Au₅Cu₆Mn (Immm) | r²SCAN | minimum copper–gold bond distance d_min 2.65 Å | minimum manganese–copper bond distance d_min 2.70 Å
K2LiMnH6 (P-3m1) | r²SCAN | minimum manganese–hydrogen bond distance d_min 1.67 Å | minimum lithium–hydrogen bond distance d_min 1.96 Å | minimum potassium–hydrogen bond distance d_min 2.85 Å